Simulation summary

r2SCAN + spin-orbit coupling gives K2AgNbO4 [I-4] a spin-orbit-induced spin splitting in the valence band of 0.00 meV and a conduction-electron spin splitting of 0.00 meV.
r2SCAN + spin-orbit coupling predicts that Cs2Rb2CdSb2 [R-3m] has a spin-orbit-induced spin splitting in the valence band of 0.00 meV, a coefficient α of the SOC-induced valence-band spin splitting of 0.00 eV Å, a conduction-electron spin splitting of 0.00 meV and a spin-splitting coefficient α_CB of 0.00 eV Å.
r2SCAN + spin-orbit coupling predicts that RbAg(SO4)2 [C2/m] has a spin-orbit-induced spin splitting in the valence band of 0.00 meV, a coefficient α of the SOC-induced valence-band spin splitting of 0.00 eV Å, a conduction-electron spin splitting of 0.00 meV and a spin-splitting coefficient α_CB of 0.00 eV Å.
r2SCAN + spin-orbit coupling predicts that C24H24N6O8S2Zn [P-1] has a spin-orbit-induced spin splitting in the valence band of 0.00 meV, a coefficient α of the SOC-induced valence-band spin splitting of 0.00 eV Å, a conduction-electron spin splitting of 0.00 meV and a spin-splitting coefficient α_CB of 0.00 eV Å.